Simulation summary

According to PET-OMat-S (machine-learned potential), Cd2SSe (space group P3m1) has a unit cell volume (4 atoms) of 112.0 Å³.
At the LAK level, Ba2SrAlO (space group P4/mmm) shows a unit cell volume of 160.0 Å³ and a number of atoms in the cell of 5.
According to PBE, LuScPdPt (space group F-43m) has a unit cell volume of 307.4 Å³, a number of formula units Z of 4 and a volume per atom of 19.21 Å³.
At the LDA level, PdAl2 (space group No. 225) shows a unit cell volume (12 atoms) of 199.1 Å³ and a volume per atom of 16.59 Å³.
According to r2SCAN, TiCoNi (space group No. 74) (remark: doubtful) has a unit cell volume (Z = 4) of 148.2 Å³.
At the r²SCAN+D3(BJ) level, C7H4Cl2Se (space group No. 11) shows a unit cell volume (28 atoms) of 376.1 Å³.
According to r2SCAN, cubic perovskite BaCrO3 (space group Pm-3m) has a unit cell volume (Z = 1) of 59.95 Å³ and a volume per atom of 11.99 Å³.
At the r2SCAN level, NbNi31 (space group No. 139) shows a unit cell volume of 686.7 Å³ and a number of formula units Z of 2.
At the HSE06 level, ZrTiVN3 (space group No. 44) shows a unit cell volume of 119.7 Å³ and a number of formula units Z of 2.
According to HSE06, ordered AlP0.5As0.5 (space group No. 2) has a unit cell volume of 135.3 Å³ and a number of atoms in the cell of 8.
At the HSE06 level, Al3BP3Sb (space group No. 25) shows a unit cell volume of 319.5 Å³ and a number of formula units Z of 2.
At the PBEsol level, Sc5HfAg4 (space group No. 123) shows a unit cell volume (10 atoms) of 199.0 Å³.
At the PBEsol+D3(BJ)-ATM level, K3H2F (space group No. 164) shows a unit cell volume of 117.2 Å³ and a number of atoms in the cell of 6.
At the MACE-MPA-0 (machine-learned potential) level, Mg4IrCuGe2 (space group P-6m2) shows a unit cell volume (Z = 1) of 140.2 Å³.
At the PBEsol level, Hf4IrRh3As4 (space group No. 215) shows a unit cell volume of 218.2 Å³ and a number of atoms in the cell of 12.
According to PET-MAD-S 1.6+D3(BJ) (machine-learned potential), LaYAl2O6 (space group No. 155) has a unit cell volume (hexagonal axes) of 312.3 Å³ and a number of atoms in the cell of 30.
According to r2SCAN, ZrGeO4 (space group No. 65) has a unit cell volume of 133.8 Å³ and a number of atoms in the cell of 12.
At the vdW-DF3-opt2 level, YbVO4 (space group I41/amd) shows a unit cell volume (Z = 4) of 311.8 Å³.
According to r²SCAN+U, FeMoO4 (space group Cmmm) has a unit cell volume (Z = 2) of 130.2 Å³.
According to HSE06, KAgSe (space group No. 129) has a unit cell volume of 158.8 Å³ and a number of atoms in the cell of 6.
According to PET-MAD-S 1.6 (machine-learned potential), Rh4AlGaSi4 (space group No. 12) has a unit cell volume of 288.3 Å³, a number of formula units Z of 2 and a volume per atom of 14.42 Å³.
At the PBE+U level, CaMn3PtO6 (space group No. 167) shows a unit cell volume (hexagonal axes) of 823.7 Å³ and a number of atoms in the cell of 66.
At the r2SCAN level, YSc3Pd8Cu4 (space group No. 71) shows a unit cell volume of 501.1 Å³ and a number of formula units Z of 2.
According to r2SCAN, Cs4OBrI (space group No. 107) has a unit cell volume of 635.5 Å³ and a number of atoms in the cell of 14.
At the r2SCAN level, ZrSnTe4 (space group No. 36) shows a unit cell volume (Z = 4) of 808.3 Å³ and a volume per atom of 33.68 Å³.
According to r2SCAN, Sm2Lu2BiSb (space group No. 107) has a unit cell volume of 346.7 Å³ and a number of formula units Z of 2.
According to r²SCAN+rVV10, SrPbZr3O8 (space group No. 8) has a unit cell volume of 401.7 Å³ and a number of atoms in the cell of 26.
At the r2SCAN level, PdAu5Cu4 (space group No. 65) shows a unit cell volume of 297.4 Å³ and a number of formula units Z of 2.
At the LDA level, LaPdGa3 (space group No. 119) shows a unit cell volume (Z = 2) of 186.4 Å³.
At the CHGNet 0.3.0 (machine-learned potential) level, ThRu2Ge2 (space group No. 139) shows a unit cell volume (Z = 2) of 184.7 Å³.
According to r2SCAN, chalcopyrite ZnGeAs2 has a unit cell volume of 360.8 Å³ and a number of formula units Z of 4.
According to SevenNet-0 (machine-learned potential), hexagonal CdSe has a unit cell volume (Z = 2) of 119.9 Å³.